* Ru₂VTi (Fm-3m, no. 225): r²SCAN net magnetic moment 0.00 μB per atom
* CeB₂O₄Cl (P-1, no. 2): r²SCAN+U net magnetic moment 0.12 μB per atom
* Cu₄Ni₃Rh (I4/mmm, no. 139): DFT-LDA net magnetic moment 0.14 μB per atom
* ordered CdTe₀.₂₅Se₀.₂₅S₀.₅ (I-42m, no. 121): r²SCAN+rVV10 net magnetic moment 0.00 μB per atom
* CoGa2 (I4/mmm): r²SCAN net magnetic moment 0.00 μB per atom
* Fe₉Hf₂Sc (R-3m, no. 166), -1.5% uniaxial strain along [0001]: vdW-DF2 net magnetic moment 0.92 μB per atom
* RaIrPtO6 (P-31c): GGA-PBEsol net magnetic moment 0.11 μB per atom
* ordered Rb₁.₅Na₀.₅CuCl₄ (C2/m, no. 12): r²SCAN+rVV10 net magnetic moment 0.00 μB per atom
* Al₃Co₄Si (P4/mmm, no. 123): r²SCAN net magnetic moment 0.20 μB per atom
* RbPu(CO3)2 (C2/c): r²SCAN net magnetic moment 0.00 μB per atom
* PtRhMnSc (F-43m, no. 216): r²SCAN net magnetic moment 1.22 μB per atom
* BiTi₂Zr (Cmcm, no. 63): r²SCAN+rVV10 net magnetic moment 0.00 μB per atom